Q: What does r2SCAN give for YIrSn2 (space group Cmcm)?
A: The interband ε_2 at 0.5 eV is 23, the interband ε_2 at 0.75 eV is 26, the interband ε_2 at 1 eV is 23, the interband ε_2 at 1.25 eV is 20, the interband ε_2 at 1.5 eV is 26 and the interband ε_2 at 2 eV is 21.

Q: What does r2SCAN give for Ag2Zn3Ga3 (space group C2/m)?
A: The mean atomic volume is 16.5 Å3/atom.

Q: What does r²SCAN+U give for Ba2PdPuO6 (space group R-3)?
A: The μ_Pd is 0.11 Bohr magnetons and the μ_Pu is 3.42 Bohr magnetons.

Q: What does r²SCAN shifted to the HSE06 gap give for La3WO6Cl3 (space group P63/m)?
A: The ordinary-ray index of refraction at a wavelength of 589 nm is 2.11 and the index of refraction for c-polarized light (589 nm) is 2.20.

Q: What does r2SCAN give for Ca2SBr2 (space group P-3m1)?
A: The modulus of rigidity is 10 GPa and the tensile modulus is 25 GPa.

Task: estimate the r²SCAN+rVV10 result for NdPd2Sb (space group Pnma) (non-spin-polarized).
Answer: ρ_calc 9.68 g cm⁻³ and total density of states (TDOS) at E_F 0.267 per eV per atom

Task: estimate the r²SCAN+rVV10 with HSE06 band edges result for a Fm-3m BaO(100)/Pbca ZnSb(100) heterostructure.
Answer: VBO (film − the substrate) -1.48 eV and CBO (film − the substrate) 1.08 eV

Q: What does r²SCAN+SOC give for hole transport in C15 PrPt2 (remark: The undoped crystal's own electrons and holes change the coefficient by 10 μV/K or more up to 10²¹ per cm³ at 300 K, up to 10²¹ at 600 K and up to 10²¹ at 900 K, and the second set's often at heavier doping and lower temperature too. Those values hang on the overlap, and on giving electrons and holes the same relaxation time)?
A: The thermoelectric power (TEP) at 600 K with doping of 1e+18 per cubic centimetre is 33 uV/K, the thermoelectric power (TEP) at 600 K with doping of 1e+19 per cubic centimetre is 33 uV/K, the thermoelectric power (TEP) at 600 K with doping of 1e+20 per cubic centimetre is 33 uV/K and the thermoelectric power (TEP) at 600 K with doping of 1e+21 per cubic centimetre is 31 uV/K.

Task: estimate the HSE06 result for Ti_Ni at the NiSi0.5Ge0.5(10-1)/Si0.5Ge0.5(111) interface (1.88×10¹⁴ cm⁻²) (remark: a lone dopant may differ; an idealized interface; the same calculation in r2SCAN failed its lab check).
Answer: n-type Schottky barrier height 0.69 eV and Φ_Bp 0.23 eV

Q: What does HSE06 give for a silicon monovacancy in Cu2CdSiSeS3 (space group Cm)?
A: The (3-/2-) thermodynamic transition level above the valence band edge is 1.61 eV, the (3-/2-) thermodynamic transition level below the conduction band edge is 0.48 eV, the (4-/3-) thermodynamic transition level above the valence band edge is 2.03 eV and the (4-/3-) thermodynamic transition level below the conduction band edge is 0.06 eV.

Q: What does r²SCAN+rVV10 give for F-43m SiC(100) with a Fm-3m LiF(100) overlayer?
A: The minimum distance across the interface d_min is 1.69 angstrom.

Q: What does r²SCAN+rVV10 give for AgSbBrCl6 (space group C2)?
A: The mean atomic volume is 29.8 Å3/atom.

Q: What does r²SCAN+rVV10 give for BiGaAl2Se6 (space group C2/c)?
A: The ΔE_hull is 60 meV per atom, the cohesive energy per atom is 3.65 eV/atom, the ρ_calc is 4.74 g cm⁻³ and the formation energy E_f calculated with spin–orbit coupling (SOC) is -0.692 eV/atom.

Q: What does PBEsol+SOC give for Ti2Ag4Ni2B (space group I4/mmm)?
A: The electronic density of states near the Fermi level (within about 0.2 eV) is 1.133 states/eV per atom, the max. atomic spin moment m_s is 1.074 Bohr magnetons and the maximum absolute m_orb over all atomic sites is 0.006 Bohr magnetons.

Q: What does r2SCAN give for tetragonal SrMoO4?
A: The centre of the most intense infrared absorption band is 811 cm-1, the maximum IR mode intensity is 2078 km/mol, the infrared intensity sum is 3922 km/mol and the highest infrared-active longitudinal optical mode frequency is 917 cm-1.

Task: estimate the r2SCAN result for Mo3B2 (space group P4/mbm).
Answer: ħΩ_p 5.8 eV, Fermi-surface rms of the electron group velocity 0.57 ×10⁶ m/s, electron–phonon coupling-weighted log-average phonon energy ħω_log 26 meV, ħω̄_2 33 meV, λ⟨ω²⟩ 730 meV² and phonon energy at which the cumulative electron-phonon coupling λ(ω) reaches half its total 24 meV

Q: What does r²SCAN with HSE06 band edges give for Si vacancy in CdSiAsP (space group I212121) (remark: further charges may be stable)?
A: The (4-/3-) thermodynamic transition level above the valence band edge is 1.66 eV and the (4-/3-) thermodynamic transition level below the conduction band edge is 0.18 eV.

Q: What does r2SCAN give for La2Ga6Sn (space group P-3m1)?
A: The σ_abs/V for a small spherical nanoparticle in water at λ = 400–700 nm is 11 μm²/μm³ and the σ_abs/V for a small spherical nanoparticle in water at λ = 700–1350 nm is 3.2 μm²/μm³.

Task: estimate the HSE06 result for ZnPdGaO4 (space group C2/m).
Answer: highest Pd on-site moment magnitude within atom-centered spheres 0.56 Bohr magnetons and highest O on-site moment magnitude within atom-centered spheres 0.27 Bohr magnetons

Q: What does HSE06 give for CuMg2InS4 (space group I-42m)?
A: The mean atomic volume is 22.1 Å3/atom.

Task: estimate the r2SCAN result for NaAuSn (space group Pnma).
Answer: reflectance at 450 nm 58 %, reflectance at 550 nm 61 %, reflectance at 633 nm 60 % and reflectance at 650 nm 59 %

Q: What does PBEsol give for Rh2AgZn3 (space group Cmmm)?
A: The K_0 is 170 GPa.

Task: estimate the PBEsol result for MnPt12Sn3 (space group P4/mmm).
Answer: average transport spin polarization P (phonon scattering only) 26 %, phonon-limited current spin polarization P, maximized over direction 28 %, unsigned mean current spin polarisation with phonon scattering alone 26 % and minimum eigenvalue of the electron-phonon resistivity tensor ρ_e-ph at 300 K 34.08 μΩ cm

Task: estimate the SevenNet-0 (machine-learned potential) result for HfNbN2 (space group P-3m1).
Answer: C44 119.6 GPa, Hill-averaged Poisson ratio 0.345, v_L (polycrystal) 6.309 km s⁻¹, polycrystalline transverse sound velocity 3.068 km s⁻¹ and Debye temperature from elastic constants 456.7 K

Q: What does r2SCAN give for Ce2FeIr3Si4 (space group P-4m2)?
A: The calculated bandgap energy is 0.00 eV.

Q: What does r2SCAN give for ordered In0.5Ga0.5Bi (space group I-42d)?
A: The electronic density of states near the Fermi level (within about 0.2 eV) is 0.046 states/eV per atom.

Task: estimate the r2SCAN result for YCuGa2Al (space group I-4m2).
Answer: resistivity × MFP, worst axis 33.2 ×10⁻¹⁶ Ω m²

Q: What does r2SCAN give for La2IrPt3Sn4 (space group P-4m2)?
A: The orbital-resolved DOS at E_F for La 5d (eV⁻¹ per La atom) is 0.76, the orbital-resolved DOS at E_F for La 4f (eV⁻¹ per La atom) is 0.10, the orbital-resolved DOS at E_F for Ir 5d (eV⁻¹ per Ir atom) is 1.17, the orbital-resolved DOS at E_F for Pt 5d (eV⁻¹ per Pt atom) is 0.30, the orbital-resolved DOS at E_F for Sn 5s (eV⁻¹ per Sn atom) is 0.032 and the orbital-resolved DOS at E_F for Sn 5p (eV⁻¹ per Sn atom) is 0.35.

Q: What does AM05 give for RbIF (space group I4/mmm)?
A: The lowest Γ-point phonon frequency excluding acoustic modes (imaginary reported as negative) is 43.11 cm-1.

Task: estimate the r²SCAN+rVV10 result for ordered HfSe0.5S0.5 (space group P-3m1) (constrained to the Ti2SeS lattice).
Answer: electronic density of states near the Fermi level (within about 0.4 eV) 0.369 states/eV per atom

Task: estimate the r²SCAN+rVV10 result for Sr2Cu2ThSe5 (space group C2/m).
Answer: effective electron mass at 3° to the [10−1] direction 0.38 m0, electron effective mass along b 0.46 m0 and effective electron mass at 18° to the [101] direction 1.3 m0

Task: estimate the r²SCAN+rVV10 result for CsRb(SeH)2 (space group Pm).
Answer: mean atomic volume 30.5 Å3/atom